crystal & space group & case & theory & result \\
\hline
BaIn4Sn2 & Cmmm & - & r2SCAN & unscreened intraband plasma energy 4.65 eV; minimum unscreened plasma energy over polarizations 4.04 eV; ħω of the lowest plasmon 10.75 eV; −ε′/ε″ (633 nm) 0.55; solar absorptivity of the opaque material 29 %; daylight transmittance of a 10 nm film 17 % \\
NbNiCuZn & P4mm & - & r2SCAN & interband contribution to ε2 at 0.5 eV 71; interband contribution to ε2 at 0.75 eV 60; interband contribution to ε2 at 1 eV 36; interband contribution to ε2 at 1.25 eV 26; interband contribution to ε2 at 1.5 eV 20; interband contribution to ε2 at 2 eV 13 \\
GaAl2(PO4)3 & C2 & mobile electrons & r²SCAN with spin–orbit coupling & Seebeck coefficient (1e+18 cm⁻³ doping, 900 K) -570 μV K⁻¹; Seebeck coefficient (1e+19 cm⁻³ doping, 900 K) -373 μV K⁻¹; Seebeck coefficient (1e+20 cm⁻³ doping, 900 K) -184 μV K⁻¹ \\
ordered InTe0.5S0.5 & R3m & - & r2SCAN & formation enthalpy -0.44 eV atom⁻¹ \\